r²SCAN gives IrGaBaO6 (P312, trigonal) a volume of the unit cell of 133.3 Å³, a number of formula units Z of 1 and a volume per atom of 14.81 Å³.
r²SCAN gives SrCaBiCmO6 (P-1, triclinic) a volume of the conventional unit cell (20 atoms) of 297.8 Å³ and a volume per atom of 14.89 Å³.
PBEsol predicts that Ag5W3V10Ti2 (P4/mmm, tetragonal) has a volume of the unit cell (Z = 1) of 292.6 Å³ and a volume per atom of 14.63 Å³.
r²SCAN gives Co6BaAs4 (I4/mmm, tetragonal) a cell volume (22 atoms) of 342.3 Å³.
PBE+D3(BJ) predicts that Ti2ZrSSe5 (P3m1, trigonal) has a cell volume V of 191.4 Å³, a number of formula units Z of 1 and a volume per atom of 21.27 Å³.
HSE06 gives Sc2IrCo (Fm-3m) a conventional cell volume of 263.7 Å³, a number of formula units Z of 4 and a volume per atom of 16.48 Å³.
PBEsol gives AgGaSSe (Cc) a unit-cell volume of 363.8 Å³ and a number of atoms in the cell of 16.
PBEsol predicts that Hf3Ge3N8 (R3, rhombohedral) has a volume of the unit cell (hexagonal axes) of 516.4 Å³ and a number of atoms in the cell of 42.